Computed values

Q: What does PBE+U give for CaNi3Sn4O12 [Im-3]?
A: The volume of the conventional unit cell is 472.8 Å³ and the number of atoms in the cell is 40.

Task: estimate the PBEsol result for Rh₂Pd₂Be₃Al [P4/mmm].
Answer: volume of the conventional unit cell (8 atoms) 91.04 Å³

Q: What does PBE+U give for La3Co5HfO14 [P1]?
A: The volume of the conventional unit cell (23 atoms) is 310.5 Å³.

Task: estimate the PET-OMAD-S (machine-learned potential) result for fcc copper.
Answer: volume of the conventional unit cell 45.28 Å³ and number of atoms in the cell 4

Q: What does r2SCAN give for α-lead(II) orthovanadate?
A: The volume of the conventional unit cell is 397.8 Å³, the number of atoms in the cell is 26 and the volume per atom is 15.30 Å³.

Task: estimate the r2SCAN result for CdGaON [Pca21].
Answer: volume of the conventional unit cell (Z = 4) 214.7 Å³

Q: What does MACE-MPA-0 (machine-learned potential) give for lanthanum copper oxyselenide (LaCuOSe) [P4/nmm]?
A: The volume of the conventional unit cell (8 atoms) is 147.2 Å³ and the volume per atom is 18.40 Å³.

Task: estimate the r2SCAN result for La₅Zn₂Ga₅ [C2/m].
Answer: volume of the conventional unit cell 612.5 Å³ and number of atoms in the cell 24